First-principles data

formula	space group	case	theory	electronic heat capacity coefficient γ [mJ/(mol K²)]	experimental value
D019 Ti3Sn	P63/mmc	-	PBEsol+DMFT	14.996	-
CaCoC	P4/nmm	-	PBEsol+DMFT	3.912	-
MoWSi2Ge2	Cmmm	-	PBEsol+DMFT	1.266	-
marcasite-type ruthenium dinitride (RuN2)	-	at 6 GPa	PBEsol+DMFT	3.090	-
FeRh2Al8	-	(001) film, about 11 Å thick (on the ordered crystal's own axes), with Si for the outermost Al	PBEsol+DMFT	25.93	-
YAuNi	Imma	-	PBEsol+DMFT	4.836	-
Mg3Ir2RhIn3	P-62m	-	PBEsol+DMFT	10.332	-
Sr3Pd6Sn3As2P	Fmm2	-	PBEsol+DMFT	10.90	-
TiRh4Zn2Mg	P4/mmm	on the lattice of TiRh4Zn2Al	PBEsol+DMFT	7.240	-
Sc2TaMn2	Cmmm	-	PBEsol+DMFT	22.115	-
PbVO3	P4/mmm	-	PBEsol+DMFT	8.125	-
Ni2AgSn	P63/mmc	-	PBEsol+DMFT	7.756	-
HfTa5Mn6	Cmmm	(010) slab, 6.5 Å film	PBEsol+DMFT	58.15	-
Pt2PdNi6	P42/mnm	(100) slab, 3.8 Å film	PBEsol+DMFT	230.58	-
PtNi5	P-3m1	(10-10) slab, 4.4 Å film	PBEsol+DMFT	201.24	-
CoNiZnGe	F-43m	(110) slab, 6.0 Å film	PBEsol+DMFT	10.244	-
LaRhP	I41md	-	PBEsol+DMFT	3.837	-
Zr2V2B3	C2/m	-	PBEsol+DMFT	10.815	-
Ti2AlN	P63/mmc	+3.38% shear strain between [0001] and [11-20]	PBEsol+DMFT	5.508	unstrained Ti2AlN (MAX phase, P63/mmc): Sommerfeld coefficient 5.92 mJ/(mol K²) (low-temperature heat capacity)
Ag2Li2RhO4	C2/m	-	PBEsol+DMFT	16.992	-
WMo3S4Se2Te2	P3m1	P3m1 order with 4% unlike pairs	PBEsol+DMFT	1.32	-
Fe3PdB2	Fmm2	-	PBEsol+DMFT	130.32	-
La2PdZnAs2O2	P-4m2	-	PBEsol+DMFT	10.104	-
FeCuGe	Cmcm	on the lattice of FeCuSi	PBEsol+DMFT	13.914	-
TiTa2Se4	C2/m	(010) slab, 8.5 Å film	PBEsol+DMFT	33.271	-
Nb4N5	I4/m	-	PBEsol+DMFT	4.392	-
RuIr3	Pmmm	-	PBEsol+DMFT	8.964	-
Ti2CrFe	Fm-3m	-	PBEsol+DMFT	27.348	-
ZrNbAlC	P63mc	-	PBEsol+DMFT	2.780	-
Sc6RuSe2	P-62m	-	PBEsol+DMFT	17.559	-
TaRh	P4/nmm	-	PBEsol+DMFT	4.272	-
VCo	Pm-3m	+3% uniaxial strain along [111]	PBEsol+DMFT	25.86	-